r²SCAN+SOC gives Y2MnNi9 (P4/mmm) a spin magnetization of 0.50 T. r²SCAN+rVV10 predicts that Na2AuBi (310) (Cmcm) (outermost layer Bi, subsurface Na) has a theoretical surface band gap of 0.49 eV. r2SCAN predicts that HfSiO4 (I41/amd) has a lowest ω_opt(Γ) (< 0 if imaginary) of 144.4 1/cm, an average high-frequency dielectric constant of 3.707, a directionally averaged long-wavelength refractive index of 1.925 and a refractive index difference n_e − n_o of 0.053. In experiments on HfSiO4 (phase not stated), the electronic permittivity is 3.8. r2SCAN predicts that Au2CuAl (Cm) has a mean interband ε″ (800–2500 nm) of 25. r2SCAN predicts that Eu2ScSbO6 (Fm-3m) has a europium electric field gradient (V_zz) of 0.00 ×10²¹ V/m², a scandium electric field gradient (V_zz) of 0.00 ×10²¹ V/m², an antimony electric field gradient (V_zz) of 0.00 ×10²¹ V/m², an oxygen electric field gradient (V_zz) of 6.16 ×10²¹ V/m², a η of the EFG at O of 0.00 and a magnitude of C_Q(O) of 3.81 MHz. LAK gives RhCo2Pt2Al5 (P4/mmm) a net magnetic moment μ of 0.17 μ_B/atom. r2SCAN gives ScVRu2 (P4/mmm) a ΔH_f of -0.52 eV per atom. r²SCAN+rVV10 shifted to the HSE06 gap predicts that C13H17NO4 (P-1) has an E_onset (direct absorption, α = 1/μm) of 5.40 eV, a theoretical onset energy in excess of the band gap E_g of 0.07 eV, an E_onset (direct absorption, α = 10/μm) of 5.42 eV, a direct absorption coefficient at 589 nm of 0.00 per μm and a theoretical maximum power conversion efficiency of a 0.5 μm thick solar cell from direct absorption of 0.0 %. r²SCAN+rVV10 predicts that KMnAs (P4/nmm) has a shortest Mn–As distance of 2.60 Å and a shortest K–As distance of 3.33 Å. r2SCAN predicts that CaNi9Sn2 (P4/mbm) has a N(E_F) of 0.68 per eV per atom. r²SCAN+rVV10 predicts that Tl2Pu2TeSe6 (C2/m) has a Te 5s PDOS per atom integrated over occupied states of 2.0, a normalized first moment of the occupied Te 5s projected density of states about the VBM of -11.66 eV, a Te 5p PDOS per atom integrated over occupied states of 3.1, a Se 4p PDOS per atom integrated over occupied states of 4.4 and a normalized first moment of the occupied Se 4p projected density of states about the VBM of -2.55 eV. r2SCAN gives K2Cd(TeO3)2 (R-3m) a potassium electric field gradient (V_zz) of -1.16 ×10²¹ V/m², a η of the EFG at K of 0.00, a magnitude of C_Q(K) of 1.69 MHz, a max. NQR freq. (K) of 0.843 MHz, a cadmium electric field gradient (V_zz) of -3.23 ×10²¹ V/m² and a η of the EFG at Cd of 0.00. r2SCAN predicts that Al3P2As (I-4m2) ((001) in-plane biaxial strain of +1.5%) has a lowest ω_opt(Γ) (< 0 if imaginary) of 119.1 1/cm, an average κ_L at room temperature of 53.36 W/(m·K), a lattice thermal conductivity perpendicular to the c axis at room temperature of 61.98 W/(m·K) and a Tr(κ_L)/3 at room temperature with zero isotopic mass variance of 53.36 W/(m·K). r2SCAN predicts that Y2Au4Zn3In (P-4m2) has an interband part of Im ε(ω) at a photon energy of 3 eV of 8.3 and an interband part of Im ε(ω) at a photon energy of 5 eV of 6.7. HSE06+D3(BJ) gives Mo3VS7Te (Pm) a DOS near E_F (about ±0.4 eV) of 0.247 states/eV per atom. r2SCAN gives Ni6Sb2P (P-62m) a P 3p PDOS per atom integrated over occupied states of 3.8 and a barycentre of the filled part of the P 3p band referenced to the Fermi energy of -6.35 eV.